First-principles data

At the r²SCAN level, Cu7Al2Sn (Amm2) shows a unit cell volume (20 atoms) of 261.2 Å³.
According to LDA, RhSn (P63/mmc) has a cell volume V (4 atoms) of 73.48 Å³.
At the r²SCAN level, W7Mo24Zn (Fm-3m) shows a cell volume V of 2003 Å³ and a number of formula units Z of 4.
According to GGA-PBE, Ho6Mn8Fe15 (Fm-3m) has a cell volume V of 1691 Å³ and a number of atoms in the cell of 116.
At the PBE+D3 level, half-Heusler ZrNiSn (F-43m) shows a unit cell volume of 225.2 Å³ and a number of formula units Z of 4.
At the LAK level, rock-salt ZrN (Fm-3m) shows a unit cell volume (8 atoms) of 99.16 Å³.
At the HSE level, InAg (P63/mmc) shows a volume of the conventional unit cell (4 atoms) of 92.92 Å³.
According to vdW-DF2, LaW2SiGeC (P4mm) has a conventional cell volume of 107.8 Å³ and a number of atoms in the cell of 6.